V2MoMn in F-43m by PBEsol => elastic constant C44 74.46 GPa, Poisson's ratio (Hill average) 0.325, longitudinal speed of sound in a polycrystal 6.793 km/s, transverse speed of sound in a polycrystal 3.459 km/s, elastic Debye temperature 494.0 K
hexagonal Ta2Ni3Zn in P63/mmc by SevenNet-0 (machine-learned potential) => elastic constant C44 11.76 GPa, Poisson's ratio (Hill average) 0.423, longitudinal speed of sound in a polycrystal 4.223 km/s, transverse speed of sound in a polycrystal 1.542 km/s, elastic Debye temperature 219.2 K
stannite copper cadmium tin selenide by PET-OMAD-S (machine-learned potential) => elastic constant C44 28.10 GPa, Poisson's ratio (Hill average) 0.351, longitudinal speed of sound in a polycrystal 3.846 km/s, transverse speed of sound in a polycrystal 1.841 km/s, elastic Debye temperature 213.7 K
LaCoH6 in R-3m by r2SCAN => elastic constant C44 40.87 GPa, highest zone-centre vibration of the computed cell 1974 cm⁻¹, Poisson's ratio (Hill average) 0.233, longitudinal speed of sound in a polycrystal 5.292 km/s, transverse speed of sound in a polycrystal 3.122 km/s, elastic Debye temperature 506.0 K